When the BaO-terminated BaTiO<sub>3</sub>(001)–Rh(111) interface is calculated with r²SCAN+rVV10 (remark: this method failed a lab check: a work of adhesion's change between two substrates), the work of separation is 0.770 J/m², the work of adhesion (at most twice the metal's surface energy) is 0.771 J/m² and the contact angle is 135 degrees. We ran r²SCAN+rVV10 on the cubic VN(100)/orthorhombic Cu<sub>3</sub>Sn(001) interface and found that its work of separation is 1.15 J/m², its shortest distance across is 2.06 Å and its contact potential is -0.98 eV. When the TiSi<sub>2</sub>(021) (Cmcm)/rhombohedral Ag<sub>3</sub>AsSe<sub>3</sub>(11-20) interface is calculated with r²SCAN+rVV10 (remark: this method failed a lab check: work of separation), the work of separation is 1.34 J/m². When the cubic BaNbO<sub>3</sub>(100)/fcc Co(111) interface, coincidence cell 3 is calculated with r²SCAN+rVV10, the work of separation is 2.27 J/m², the shortest distance across is 2.08 Å and the contact potential is -2.57 eV. We ran r²SCAN+rVV10 on the trigonal Ta<sub>2</sub>C(01-11)/cubic SrTiO<sub>3</sub>(110) interface (remark: this method failed a lab check: work of separation) and found that its work of separation is 2.20 J/m². When I-42d CdGeAs2(110) on P4/mmm K2PtCl4(001) is calculated with r²SCAN+rVV10, the work of separation is 0.15 J/m², the shortest distance across is 3.18 Å and the interface dipole is 0.74 eV. When the orthorhombic Y<sub>3</sub>Ge<sub>5</sub>(011)/tetragonal AlGaAs<sub>2</sub>(001) [zincblende (100)] interface is calculated with r²SCAN+rVV10 (remark: this method failed a lab check: work of separation), the work of separation is 1.43 J/m². When Fm-3m TiN(100) on R-3m Al4C3(0001) is calculated with r²SCAN+rVV10 (remark: this method failed a lab check: work of separation), the work of separation is 1.34 J/m². We ran r²SCAN+rVV10 on the cubic RbI(100)/orthorhombic AlInN<sub>2</sub>(010) [wurtzite (10-10)] interface and found that its work of separation is 0.80 J/m², its shortest distance across is 2.85 Å and its interface dipole is -1.31 eV. When the hexagonal Pd<sub>2</sub>Si(11-21)/TiSi<sub>2</sub>(001) (Fddd) interface, coincidence cell 3 is calculated with r²SCAN+rVV10, the work of separation is 2.82 J/m², the shortest distance across is 2.36 Å and the contact potential is 1.43 eV. We ran r²SCAN+rVV10 on R-3m GeSb2Te4(0001) on Fm-3m BaF2(111) and found that its work of separation is 0.300 J/m², its shortest distance across is 3.50 Å and its interface dipole is 0.0586 eV. We ran r²SCAN+rVV10 on the β-Mo<sub>2</sub>N(001)/cubic ErSb(100) interface and found that its work of separation is 2.81 J/m², its shortest distance across is 2.29 Å and its contact potential is -0.41 eV. We ran r²SCAN+rVV10 on the γ-Bi<sub>2</sub>MoO<sub>6</sub>(110)/orthorhombic Bi<sub>2</sub>GeO<sub>5</sub>(110) interface and found that its work of separation is 1.48 J/m², its shortest distance across is 2.19 Å and its interface dipole is 1.13 eV. We ran r²SCAN+rVV10 on the trigonal Nd<sub>2</sub>O<sub>2</sub>Se(01-11)/orthorhombic AlInN<sub>2</sub>(100) [wurtzite (11-20)] interface and found that its work of separation is 1.64 J/m², its shortest distance across is 1.81 Å and its interface dipole is -1.16 eV. We ran r²SCAN+rVV10 on I4/mmm NbPd3(001) on Cmcm AgCuS(010) (remark: this method failed a lab check: work of separation) and found that its work of separation is 3.07 J/m². We ran r²SCAN+rVV10 on the cubic CuBr(110)/cubic CdS(110) interface and found that its work of separation is 0.78 J/m², its shortest distance across is 2.20 Å and its interface dipole is 0.03 eV.